Computed values

At the r2SCAN level, Y6PdCu5 (space group Cmmm) shows a hyperbolic spectral bandwidth Δ(ħω) of 0.00 eV and an average interband ε₂ between 800 and 2500 nm of 27.
At the r2SCAN level, CaNi9Si3 (space group C2/m) shows a calculated bandgap of 0.0 eV.
According to mBEEF, tetragonal NbMo2O6 (space group P42/mnm, no. 136) has a near-Fermi-level density of states (DOS, window half-width ≈ 0.4 eV) of 0.338 states/eV per atom.
According to r2SCAN, monoclinic Ca2Pt2Ga3Sn (space group Cm, no. 8) has a Sn-site Vzz of 10.5 ×10²¹ V/m² and a quadrupole asymmetry parameter for tin of 0.00.
At the r2SCAN+rVV10 level, amorphous aluminum silicon oxynitride (Si/(Al+Si) = 0.45, N/(N+O) = 0.06) (remark: a learned potential made the glass; this method failed its lab check; its conductivities tend to be low) shows a thermal conductivity (Allen-Feldman, 300 K) of 1.10 W/m·K and a thermal diffusivity D at T = 300 K of 0.534 mm²/s.
According to r2SCAN, Co0.71Hf0.2Zr0.09 glass (remark: a learned potential made the glass) has a harmonic heat capacity at 500 K of 0.284 J/(g K) and a harmonic heat capacity at 600 K of 0.286 J/(g K).
At the r2SCAN level, rhombohedral ordered Zr0.75Ti0.25N (space group R-3m, no. 166) shows a formation energy from the elements of -1.9 eV per atom.
According to r2SCAN, monoclinic Au7Sn3 (space group C2/m, no. 12) has an Im ε_inter at ħω = 3 eV of 8.8 and an Im ε_inter at ħω = 5 eV of 5.0.
At the r2SCAN level, Zr3Ru2Rh (space group P4/mmm) (remark: metallic, and in good metals electrons carry most of the heat) shows a Pugh ratio (K/G) of 2.75, a longitudinal sound velocity of 5.49 km/s, a shear wave velocity of 2.72 km/s, a Debye velocity of 3.05 km/s, a characteristic Debye temperature Θ of 350 K and a theoretical minimum κL of 0.90 W/m·K.
According to r2SCAN, tetragonal Ca2IrPd3Ga4 (space group P-4m2, no. 115) has a Fermi-level density of states g(EF) in the presence of SOC of 0.40 per eV per atom.
According to r2SCAN, tetragonal Mg2AgGe2 (space group P4/mbm, no. 127) has a real permittivity ε′ at 633 nm of 2.2 and an imaginary part of the dielectric function at 633 nm of 27.
At the PET-OMat-S (machine-learned potential) level, rhombohedral MnNi2Al4 (space group R-3m, no. 166) shows a lowest ω_opt(Γ) (< 0 if imaginary) of 134.6 cm^-1.
According to r2SCAN+U, tetragonal LiEuUF8 (space group I-4, no. 82) has a cell volume per atom of 14 Å³/atom.
According to Stillinger-Weber (force field), orthorhombic Zn4SSe2Te (space group Amm2, no. 38) has a lowest ω_opt(Γ) (< 0 if imaginary) of 79.04 cm^-1.
According to r2SCAN, a neutral Mg monovacancy in monoclinic MgZn2O3 (space group Cc, no. 9) (μ_Mg at the Mg-rich limit) has a formation energy of 8.8 eV.
At the r2SCAN level, LaY2Al9 (space group R-3m) shows a cell volume per atom of 20 Å³/atom.